DFT results

r²SCAN predicts that Ga5 Rh1 Y1 (P4/mmm) has a gallium 4p occupation number per atom of 1.9 and a Ga 4p-band center vs. E_F (occupied states) of -3.64 eV.

r²SCAN predicts that Ag5 Al1 Zn6 (Immm) has a silver 4d occupation number per atom of 9.8, an Ag 4d-band center vs. E_F (occupied states) of -5.56 eV, a zinc 3d occupation number per atom of 10, a Zn 3d-band center vs. E_F (occupied states) of -7.97 eV, an aluminum 3p occupation number per atom of 3.3 and an Al 3p-band center vs. E_F (occupied states) of -3.97 eV.

r²SCAN gives Ba4 Pd4 Si3 (C2/c) a barium 5p occupation number per atom of 6.0, a Ba 5p-band center vs. E_F (occupied states) of -14.05 eV, a palladium 4d occupation number per atom of 9.4, a Pd 4d-band center vs. E_F (occupied states) of -3.45 eV, a silicon 3p occupation number per atom of 3.4 and a Si 3p-band center vs. E_F (occupied states) of -2.47 eV.

r2SCAN+rVV10 gives NaTl3Np2Te6 (C2/m) a thallium 6s occupation number per atom of 1.9, a thallium 6s band centre (filled states only, valence band top at zero) of -4.48 eV, a thallium 6p occupation number per atom of 1.1, a neptunium 6d occupation number per atom of 2.3, a neptunium 5f occupation number per atom of 4.0 and a neptunium 5f band centre (filled states only, valence band top at zero) of -1.02 eV.

r²SCAN gives Cu1 Pd2 Pt1 (Cmcm) a palladium 4d occupation number per atom of 9.3, a Pd 4d-band center vs. E_F (occupied states) of -2.71 eV, a platinum 5d occupation number per atom of 9.0, a Pt 5d-band center vs. E_F (occupied states) of -3.08 eV, a copper 3d occupation number per atom of 9.8 and a Cu 3d-band center vs. E_F (occupied states) of -2.10 eV.

r²SCAN predicts that ScMgZn4 (F-43m) has a scandium 3d occupation number per atom of 2.3, a Sc 3d-band center vs. E_F (occupied states) of -1.73 eV, a zinc 3d occupation number per atom of 10 and a Zn 3d-band center vs. E_F (occupied states) of -7.75 eV.

r²SCAN predicts that Ba2 Ga4 Sn1 Zn3 (P-4m2) has a barium 5p occupation number per atom of 5.9, a Ba 5p-band center vs. E_F (occupied states) of -13.51 eV, a zinc 3d occupation number per atom of 10, a Zn 3d-band center vs. E_F (occupied states) of -7.38 eV, a gallium 4s occupation number per atom of 1.5 and a Ga 4s-band center vs. E_F (occupied states) of -5.98 eV.

r²SCAN predicts that K2 S6 Ti1 U1 (Cm) has a sulfur 3p occupation number per atom of 4.5 and a sulfur 3p band centre (filled states only, valence band top at zero) of -2.45 eV.

r2SCAN+U gives Cu1 Fe1 O6 Te1 (P42nm) a tellurium 5p occupation number per atom of 1.2, a tellurium 5p band centre (filled states only, valence band top at zero) of -5.79 eV, an oxygen 2p occupation number per atom of 5.1 and an oxygen 2p band centre (filled states only, valence band top at zero) of -2.94 eV.

r2SCAN+U predicts that Bi1 Cu3 Ni4 O12 (Im-3) has a bismuth 6s occupation number per atom of 1.9, a Bi 6s-band center vs. E_F (occupied states) of -8.22 eV, a bismuth 6p occupation number per atom of 1.2, a Bi 6p-band center vs. E_F (occupied states) of -4.03 eV, a copper 3d occupation number per atom of 9.1 and a Cu 3d-band center vs. E_F (occupied states) of -4.19 eV.

r²SCAN gives NbNiCuZn (F-43m) a niobium 4d occupation number per atom of 4.8, a Nb 4d-band center vs. E_F (occupied states) of -2.57 eV, a nickel 3d occupation number per atom of 8.8, a Ni 3d-band center vs. E_F (occupied states) of -2.08 eV, a copper 3d occupation number per atom of 9.7 and a Cu 3d-band center vs. E_F (occupied states) of -3.47 eV.

r²SCAN predicts that La1 Pd2 Sb2 Zr1 (P-3m1) has a palladium 4d occupation number per atom of 9.3, a Pd 4d-band center vs. E_F (occupied states) of -3.66 eV, an antimony 5s occupation number per atom of 1.5, a Sb 5s-band center vs. E_F (occupied states) of -10.31 eV, an antimony 5p occupation number per atom of 3.6 and a Sb 5p-band center vs. E_F (occupied states) of -3.57 eV.